Calculated properties

Crystal  Space group  Method  Result
MoTa  Cmmm, #65  DFT-r2SCAN  ħω_p 7.91 eV; root mean square (RMS) electron velocity on the Fermi surface 7.55 ×10⁵ m/s; λ × ρ_0 6.43 ×10⁻¹⁶ Ω m²; minimum plasma frequency 7.58 eV; ħω_p (max) 8.29 eV; ρλ product along the best axis 5.78 ×10⁻¹⁶ Ω m²
TaZr2MgN4  P2/m, #10  DFT-r2SCAN  ħω_p 5.97 eV; root mean square (RMS) electron velocity on the Fermi surface 7.64 ×10⁵ m/s; λ × ρ_0 11.3 ×10⁻¹⁶ Ω m²; minimum plasma frequency 5.35 eV; ħω_p (max) 6.50 eV; ρλ product along the best axis 10.2 ×10⁻¹⁶ Ω m²
AgTi2Hf  P4/mmm, #123  DFT-r2SCAN  ħω_p 2.20 eV; root mean square (RMS) electron velocity on the Fermi surface 2.34 ×10⁵ m/s; λ × ρ_0 26.7 ×10⁻¹⁶ Ω m²; minimum plasma frequency 2.19 eV; ħω_p (max) 2.20 eV; ρλ product along the best axis 24.4 ×10⁻¹⁶ Ω m²
Pt15Mn4Ta  P4/mmm, #123  DFT-r2SCAN  ħω_p 3.82 eV; root mean square (RMS) electron velocity on the Fermi surface 3.58 ×10⁵ m/s; λ × ρ_0 14.0 ×10⁻¹⁶ Ω m²; minimum plasma frequency 3.29 eV; ħω_p (max) 4.06 eV; ρλ product along the best axis 12.5 ×10⁻¹⁶ Ω m²
Y3In3TiS8  R-3m  r2SCAN+rVV10  ħω_p 0.26 eV; root mean square (RMS) electron velocity on the Fermi surface 2.07 ×10⁵ m/s; minimum plasma frequency 0.21 eV; ħω_p (max) 0.32 eV
SnPd2Ca6  Immm, #71  DFT-r2SCAN  ħω_p 2.12 eV; root mean square (RMS) electron velocity on the Fermi surface 3.49 ×10⁵ m/s; λ × ρ_0 42.9 ×10⁻¹⁶ Ω m²; minimum plasma frequency 1.57 eV; ħω_p (max) 2.89 eV; ρλ product along the best axis 27.1 ×10⁻¹⁶ Ω m²
Al4Pt3Ca2Si  P-4m2, #115  DFT-r2SCAN  ħω_p 5.26 eV; root mean square (RMS) electron velocity on the Fermi surface 6.90 ×10⁵ m/s; λ × ρ_0 12.8 ×10⁻¹⁶ Ω m²; minimum plasma frequency 3.09 eV; ħω_p (max) 6.06 eV; ρλ product along the best axis 9.66 ×10⁻¹⁶ Ω m²
Ba3AlGe3  Imm2  DFT-r2SCAN  ħω_p 2.39 eV; root mean square (RMS) electron velocity on the Fermi surface 4.24 ×10⁵ m/s; λ × ρ_0 37.6 ×10⁻¹⁶ Ω m²; minimum plasma frequency 0.83 eV; ħω_p (max) 3.59 eV; ρλ product along the best axis 16.9 ×10⁻¹⁶ Ω m²
Co2Se3S  C2/m  r2SCAN+rVV10  ħω_p 3.68 eV; root mean square (RMS) electron velocity on the Fermi surface 3.98 ×10⁵ m/s; λ × ρ_0 15.5 ×10⁻¹⁶ Ω m²; minimum plasma frequency 2.66 eV; ħω_p (max) 4.35 eV; ρλ product along the best axis 10.9 ×10⁻¹⁶ Ω m²
ZnRhTi4  P4/mmm, #123  DFT-r2SCAN  ħω_p 3.64 eV; root mean square (RMS) electron velocity on the Fermi surface 3.55 ×10⁵ m/s; λ × ρ_0 13.8 ×10⁻¹⁶ Ω m²; minimum plasma frequency 2.24 eV; ħω_p (max) 4.16 eV; ρλ product along the best axis 10.6 ×10⁻¹⁶ Ω m²
BiAuZr6  Pm-3, #200  DFT-r2SCAN  ħω_p 3.12 eV; root mean square (RMS) electron velocity on the Fermi surface 3.69 ×10⁵ m/s; λ × ρ_0 19.1 ×10⁻¹⁶ Ω m²
Ru3Co  P63/mmc, #194  DFT-r2SCAN  ħω_p 4.68 eV; root mean square (RMS) electron velocity on the Fermi surface 3.32 ×10⁵ m/s; λ × ρ_0 8.15 ×10⁻¹⁶ Ω m²; minimum plasma frequency 4.47 eV; ħω_p (max) 5.07 eV; ρλ product along the best axis 6.98 ×10⁻¹⁶ Ω m²